{"compound": "BaMgF4", "space_group": "Cmc21", "method": "r2SCAN+rVV10", "volume of the unit cell [Å³]": 339.1, "number of formula units Z": 4}
{"compound": "Pd6CuAu", "space_group": "P2/m", "method": "r²SCAN", "volume of the unit cell (8 atoms) [Å³]": 119.5, "volume per atom [Å³]": 14.94}
{"compound": "Zr2VIn", "space_group": "P4/mmm", "method": "r²SCAN", "volume of the unit cell (Z = 1) [Å³]": 80.96, "volume per atom [Å³]": 20.24}
{"compound": "Ba2MgGa", "space_group": "R3m", "method": "r2SCAN+rVV10", "volume of the unit cell (hexagonal axes) [Å³]": 512.9, "number of atoms in the cell": 12, "volume per atom [Å³]": 42.74}
{"compound": "Mg2Pd2Ga", "space_group": "Immm", "method": "optB88-vdW", "volume of the unit cell (Z = 2) [Å³]": 180.8, "volume per atom [Å³]": 18.08}
{"compound": "Cs2UBr6", "space_group": "Fm-3m", "method": "PET-OMat-S (machine-learned potential)", "volume of the unit cell (36 atoms) [Å³]": 1503, "volume per atom [Å³]": 41.76}
{"compound": "trirutile Fe2TeO6", "method": "PET-OMat-S (machine-learned potential)", "remark": "not the ground state", "volume of the unit cell (18 atoms) [Å³]": 201.8, "volume per atom [Å³]": 11.21}
{"compound": "Ag2AuTeSe3Br", "space_group": "Cm", "method": "GGA-PBEsol", "volume of the unit cell (16 atoms) [Å³]": 427.2}
{"compound": "Ca2CoZnO2Se2", "space_group": "P3m1", "method": "HSE", "remark": "not the ground state", "volume of the unit cell [Å³]": 150.4, "number of atoms in the cell": 8}
{"compound": "RuRhP", "space_group": "Pnma", "method": "GGA-PBEsol", "volume of the unit cell [Å³]": 156.1, "number of formula units Z": 4}
{"compound": "Cu2CdI4", "space_group": "I-42m", "method": "HSE06+D3", "volume of the unit cell (Z = 2) [Å³]": 434.7}
{"compound": "Ni2Sn", "space_group": "P4/nmm", "method": "GGA-PBEsol", "volume of the unit cell (6 atoms) [Å³]": 83.76}
{"compound": "ScRh2Ge", "space_group": "P4/mmm", "method": "r²SCAN", "volume of the unit cell [Å³]": 59.88, "number of atoms in the cell": 4}
{"compound": "MgInH5", "space_group": "Immm", "method": "SevenNet-l3i5 (machine-learned potential)", "volume of the unit cell (14 atoms) [Å³]": 176.6, "volume per atom [Å³]": 12.61}
{"compound": "La2SnO4", "space_group": "C2/c", "method": "r2SCAN+rVV10", "volume of the unit cell [Å³]": 1024, "number of formula units Z": 8}
{"compound": "Li2GeBr4", "space_group": "I4/mmm", "method": "PBE0", "volume of the unit cell [Å³]": 419.1, "number of atoms in the cell": 14, "volume per atom [Å³]": 29.93}
{"compound": "L12 YAl3", "space_group": "Pm-3m", "method": "PET-OMat-S (machine-learned potential)", "volume of the unit cell [Å³]": 77.54, "number of atoms in the cell": 4}
{"compound": "rhombohedral KNbO3", "space_group": "R3m", "method": "GGA-PBEsol", "volume of the unit cell (hexagonal axes, Z = 3) [Å³]": 192.4}
{"compound": "MgAl2GeO6", "space_group": "P-3m1", "method": "rev-vdW-DF2", "volume of the unit cell (Z = 1) [Å³]": 106.7}
{"compound": "ordered BiBr0.5Cl2.5", "space_group": "P21/m", "method": "GGA-PBE", "volume of the unit cell (16 atoms) [Å³]": 672.8, "volume per atom [Å³]": 42.05}
{"compound": "InBiSe2", "space_group": "R3m", "method": "r²SCAN", "volume of the unit cell (hexagonal axes) [Å³]": 363.8, "number of formula units Z": 3}
{"compound": "HgTl2Te", "space_group": "R-3m", "method": "r2SCAN+rVV10", "volume of the unit cell (hexagonal axes, 12 atoms) [Å³]": 385.1}
{"compound": "CaRu2BSn2", "space_group": "P4/mmm", "method": "GGA-PBEsol", "volume of the unit cell (Z = 1) [Å³]": 108.4, "volume per atom [Å³]": 18.07}
{"compound": "AuCuHg2Si2", "space_group": "F222", "method": "vdW-DF", "volume of the unit cell [Å³]": 470.9, "number of atoms in the cell": 24, "volume per atom [Å³]": 19.62}
{"compound": "V2CrPd", "space_group": "Ama2", "method": "GGA-PBEsol", "volume of the unit cell (16 atoms) [Å³]": 209.2, "volume per atom [Å³]": 13.07}
{"compound": "Be3Al4O9", "space_group": "Cm", "method": "r²SCAN", "volume of the unit cell [Å³]": 262.7, "number of formula units Z": 2}
{"compound": "MnSnF4", "space_group": "P-1", "method": "r2SCAN+U", "volume of the unit cell [Å³]": 175.1, "number of atoms in the cell": 12, "volume per atom [Å³]": 14.59}
{"compound": "B2PN", "space_group": "P-4m2", "method": "PET-OMat-S (machine-learned potential)", "volume of the unit cell (Z = 1) [Å³]": 35.10, "volume per atom [Å³]": 8.775}
{"compound": "SrSn2Se4", "space_group": "Fdd2", "method": "PBE0", "remark": "it relaxed far from the starting structure", "volume of the unit cell [Å³]": 7043, "number of atoms in the cell": 224}
{"compound": "BaSrGdBiO6", "space_group": "P-1", "method": "r2SCAN+rVV10", "volume of the unit cell [Å³]": 310.4, "number of formula units Z": 2}
{"compound": "Ca3PN", "space_group": "Pnma", "method": "r²SCAN", "volume of the unit cell [Å³]": 417.0, "number of atoms in the cell": 20}
{"compound": "antiperovskite Mg3NBi", "method": "GAM", "volume of the unit cell (5 atoms) [Å³]": 90.34}